Simulation summary

PBEsol predicts that FePd₃ (Pmmn, orthorhombic) (↑↓↑↓ spin order) has a net magnetic moment μ of 0.00 μ_B/atom. In experiments on FePd3 (Cu3Au type, Pm-3m), the saturation moment per atom is 1 μB (approximate value).
r2SCAN gives NbMo₃Mn₈ (P3m1, trigonal) a net magnetic moment μ of 0.00 μ_B/atom.
r2SCAN predicts that BaCrRuP₂ (I4̄m2, tetragonal) has a net magnetic moment μ of 0.00 μ_B/atom.
v2-sregTM predicts that Sc2Fe3Ir (R-3m) (spins parallel) has a net magnetic moment μ of 0.92 μ_B/atom.
r2SCAN predicts that Fe₃Ni₂Rh (Cmmm, orthorhombic) has a net magnetic moment μ of 1.83 μ_B/atom.
r²SCAN+U predicts that NiRuTeO6 (P-31c) has a net magnetic moment μ of 0.00 μ_B/atom.
r2SCAN predicts that Ba₂TiRuO₆ (Fm3̄m, cubic) has a net magnetic moment μ of 0.20 μ_B/atom.
r2SCAN gives TiSnO₄ (Cmmm, orthorhombic) a net magnetic moment μ of 0.00 μ_B/atom.
r²SCAN+rVV10 gives CsSi17P3 (Pmmn) a net magnetic moment μ of 0.00 μ_B/atom.
r2SCAN gives Gd3Ni6Si2 (Im-3m) a net magnetic moment μ of 0.00 μ_B/atom.
r2SCAN predicts that CaNi₂P₂ (I4/mmm, tetragonal) has a net magnetic moment μ of 0.00 μ_B/atom.
r²SCAN+rVV10 gives Al2SbAs (I-42d) a net magnetic moment μ of 0.00 μ_B/atom.
r²SCAN+rVV10 predicts that Zn₃AlSb₃ (C2, monoclinic) has a net magnetic moment μ of 0.00 μ_B/atom.
r2SCAN predicts that L21 MgNi₂Sn has a net magnetic moment μ of 0.00 μ_B/atom.
r2SCAN predicts that NiRhCu (P2₁/m, monoclinic) has a net magnetic moment μ of 0.45 μ_B/atom.
MGGAC predicts that Co₂IrCu₂Al₃ (Pmm2, orthorhombic) has a net magnetic moment μ of 0.25 μ_B/atom.
r2SCAN gives NbRuIn₂Sn₃ (Cm, monoclinic) a net magnetic moment μ of 0.00 μ_B/atom.
LDA (VWN) predicts that Co₃Al₂ (P4/mmm, tetragonal) has a net magnetic moment μ of 0.38 μ_B/atom.
r²SCAN+U predicts that Tl₂FeRhO₆ (R3, rhombohedral) has a net magnetic moment μ of 0.00 μ_B/atom.
r2SCAN gives TaNiGe (Pnma) a net magnetic moment μ of 0.00 μ_B/atom.
r2SCAN predicts that Ti₅Zn₂ (C2/m, monoclinic) has a net magnetic moment μ of 0.07 μ_B/atom.
r2SCAN predicts that GdScSi (I4/mmm, tetragonal) (ε_biax = +1.5% in the (001) plane) has a net magnetic moment μ of 2.69 μ_B/atom.
r²SCAN+rVV10 predicts that Cs₂GaPaSe₅ (C2/m, monoclinic) has a net magnetic moment μ of 0.00 μ_B/atom.
PBEsol+SOC gives Co3Ni (P-6m2) (+1% biaxial strain in the (0001) plane) a net magnetic moment μ of 1.38 μ_B/atom.
r2SCAN predicts that Na12Sr4Cd4GeTe12 (I23) has a net magnetic moment μ of 0.00 μ_B/atom.
WC gives MgNiO₂ (Pmmm, orthorhombic) a net magnetic moment μ of 0.00 μ_B/atom.
LDA predicts that CaMgFe₄O₆ (C2/m, monoclinic) has a net magnetic moment μ of 1.33 μ_B/atom.
HSE06 gives MgInMnCl₆ (P312, trigonal) a net magnetic moment μ of 0.45 μ_B/atom.
r²SCAN+U predicts that Na2TlPuBr8 (P2/m) has a net magnetic moment μ of 0.00 μ_B/atom.
r²SCAN+U predicts that NaMoO₂ (I4₁/amd, tetragonal) has a net magnetic moment μ of 0.00 μ_B/atom.
LDA+SOC gives Cs2MoI3Br3 (P-3m1) a net magnetic moment μ of 0.22 μ_B/atom.
MS-B86bl gives Mn₂RuGa (P4/mmm, tetragonal) (keeping the Mn₂FeGa lattice) a net magnetic moment μ of 1.70 μ_B/atom. In experiments on Mn2RuGa (C1b, F-43m), the saturation moment per atom is 0.1 μB (cubic film).